DFT results

crystal, space group, case, functional, result
K2Hf(BO3)2, R-3m, -, HSE06, calculated electronic band gap 5.84 eV
Fe2Pt3Cu2, Cmmm, -, r2SCAN, Fe 3d electron count per atom (filled states) 6.5; Fe 3d-band center vs. EF (occupied states) -3.31 eV; Pt 5d electron count per atom (filled states) 9.1; Pt 5d-band center vs. EF (occupied states) -3.56 eV; Cu 3d electron count per atom (filled states) 9.8; Cu 3d-band center vs. EF (occupied states) -2.66 eV
RhPdAs, P4/nmm, -, SCAN+rVV10, V/N 15.2 Å^3/atom
LaSiP3, P21/c, "carbon dopant on a phosphorus site, site multiplicity 4, Wyckoff letter e, coordinates 0.16 0.06 0.46", HSE06, charge-state transition level (+/0) referenced to the VBM 0.05 eV; donor ionization energy (+/0) 1.22 eV; acceptor ionization energy (0/−) 0.59 eV; charge-state transition level (0/−) under the CBM 0.69 eV